Calculated properties

formula; symmetry; method; T_c from the isotropic Eliashberg equations using r2SCAN with any SOC correction applied [K]
Nb3GaC2; P63/mmc, no. 194; isotropic Eliashberg theory in r2SCAN; 3.0